First-principles data

Crystal & Space group & Theory & Result \\
\hline
VGe$_2$ & No. 180 & r²SCAN & heat capacity at constant pressure at 300 K 71.7 J/(mol K); specific heat at 300 K 0.366 J/(g K); electrons part of heat capacity 1.2 J/(mol K) \\
LaPdAl$_5$ & No. 123 & r²SCAN & energy above hull 122 meV/atom; cohesive energy 4.19 eV/atom; states at Fermi level 0.35 per eV per atom; unenhanced Sommerfeld coefficient 5.81 mJ/(mol K²); density 4.61 g/cm³ \\